| Compound | Symmetry | Case | Theory | Largest shift of a host atom [Å] |
|---|---|---|---|---|
| K2Li2PbO4 | C2/m, No. 12 | neutral F interstitial (F_i), 27-atom cell | r2SCAN | 0.542 |
| Au2Ni3Sn2 | R-3m, No. 166 | neutral native Au interstitial (Au_i), 28-atom cell | r2SCAN | 0.408 |
| InAl3As3Sb | R3m, No. 160 | neutral native As interstitial (As_i), 32-atom cell | r2SCAN | 1.429 |
| LaY2Pd9 | P4/mmm, No. 123 | neutral native Pd interstitial (Pd_i), 24-atom cell | r2SCAN | 1.154 |